{"compound": "Sr2CuGaO3S", "space_group": "P4/nmm, #129", "system": "(100)-oriented surface, terminated by Sr2CuGaO3S over Sr2CuGaO3S", "method": "r2SCAN", "filled surface states above valence top [eV]": 0.31, "empty surface states below conduction bottom [eV]": 0.40, "tensile surface stress averaged over directions [N/m]": 0.9}
{"compound": "Sr2CaMoO6", "space_group": "P21/c", "system": "(010) surface, ending in O over O and Sr", "method": "r2SCAN", "filled surface states above valence top [eV]": 1.15, "tensile surface stress averaged over directions [N/m]": 0.5}
{"compound": "Na3GaF6", "space_group": "P21/c", "system": "(001) surface, ending in Na over F", "method": "r2SCAN", "filled surface states above valence top [eV]": 0.29, "empty surface states below conduction bottom [eV]": 0.11, "tensile surface stress averaged over directions [N/m]": -0.1}
{"compound": "CTAS (Ca3Al3TaSi2O14)", "system": "(10-10)-oriented surface, terminated by O over Ca", "method": "r2SCAN", "filled surface states above valence top [eV]": 1.14, "tensile surface stress averaged over directions [N/m]": -1.7}
{"compound": "NaY3SiS7", "space_group": "P63, #173", "system": "(11-20)-oriented surface, terminated by half a plane of Na2Si2S2 over 2 S", "method": "r2SCAN", "filled surface states above valence top [eV]": 0.52, "tensile surface stress averaged over directions [N/m]": 0.4}
{"compound": "Sr2WO5", "space_group": "Pnma, #62", "system": "(101)-oriented surface, terminated by 2 O over Sr", "method": "r2SCAN", "filled surface states above valence top [eV]": 0.19, "tensile surface stress averaged over directions [N/m]": 0.3}
{"compound": "Ba3MnSn2O9", "space_group": "P-3m1, #164", "system": "(0001)-oriented surface, terminated by half a plane of Mn over BaO3", "method": "r²SCAN+U", "filled surface states above valence top [eV]": 0.74, "tensile surface stress averaged over directions [N/m]": -2.5}
{"compound": "B2CS", "space_group": "I-42d, #122", "system": "(102)-oriented surface, terminated by B over B2C2S2", "method": "r2SCAN", "filled surface states above valence top [eV]": 0.76, "empty surface states below conduction bottom [eV]": 0.62, "tensile surface stress averaged over directions [N/m]": 0.3}
{"compound": "Cs3SbO3", "space_group": "P213, #198", "system": "(110)-oriented surface, terminated by O over CsO2", "method": "r²SCAN+rVV10", "filled surface states above valence top [eV]": 0.42, "empty surface states below conduction bottom [eV]": 0.31, "tensile surface stress averaged over directions [N/m]": 0.2}
{"compound": "Ba(OH)Br", "space_group": "Pnma, #62", "system": "(100)-oriented surface, terminated by H over Ba", "method": "r2SCAN", "filled surface states above valence top [eV]": 0.13, "tensile surface stress averaged over directions [N/m]": 0.0}
{"compound": "CuNbO3", "space_group": "C2/m, #12", "system": "(110)-oriented surface, terminated by O over O and Cu", "method": "r2SCAN", "filled surface states above valence top [eV]": 0.67, "tensile surface stress averaged over directions [N/m]": 0.7}
{"compound": "melilite-type Ba2ZnGe2OS6", "system": "(110)-oriented surface, terminated by half a plane of Zn over 2 S", "method": "r2SCAN", "filled surface states above valence top [eV]": 0.77, "tensile surface stress averaged over directions [N/m]": 0.0}